Calculated properties

We ran PBEsol on SnGe [Pmna, No. 53] (uniaxially strained by +1% along [010]) and found that its mean atomic volume is 29 Å³/atom.
When Ba4Ga2Te2S5 [P4/mbm, No. 127] is calculated with r2SCAN+rVV10, the modulus of rigidity is 25.7 GPa, the elastic modulus is 64.2 GPa, the Poisson's ratio (μ) is 0.25, the crystallographic density D_x is 5.00 g/cm^3, the bulk modulus B is 42.2 GPa and the universal anisotropic index is 0.09.